Computed values

rhombohedral SnBi8Se [R3m] by r2SCAN+rVV10 -> magnetic moment 0.00 μB/formula unit
hexagonal Mg15Zn4O19 [P63] by HSE06 -> magnetic moment 0.00 μB/formula unit
cubic GdBe2 [Fd-3m] by PBE -> magnetic moment 0.00 μB/formula unit
trigonal BaSrCu2As2 [P-3m1] by r²SCAN -> magnetic moment 0.00 μB/formula unit